DFT results

Calculations on Fm3̄m YH₂(110) on top of I4/mmm Ba₂ZrO₄(110) with r²SCAN+rVV10 yield a shortest interfacial contact distance of 2.13 Å and a potential step due to the interface dipole of -0.187 eV.
With r2SCAN, we obtain for Pd₆PtAg [No. 225] a CIELAB lightness of 86, a CIE 1976 a* coordinate of 1 and a C*ab of 3.
Calculations on Au₇Al₂Sn₂ [No. 2] with r2SCAN yield a calculated energy band gap of 0.0 eV.
Calculations on Hf₄AlC₂S [No. 187] with r2SCAN yield a CIELAB lightness of 73, a CIE 1976 a* coordinate of 4, a CIELAB yellow-blue coordinate b* of 4 and a C*ab of 6.